Computed values

formula & symmetry & system & method & cleavage energy E$_{cl}$ [J/m2] \\
\hline
ZrTi2SnSe8 & P2/m & sheet, 2 layers & rev-vdW-DF2 & 0.37 \\
triclinic F$_{12}$NiTa$_{2}$ & P-1, no. 2 & atomically thin sheet, number of layers: 2 & r2SCAN+rVV10 & 0.29 \\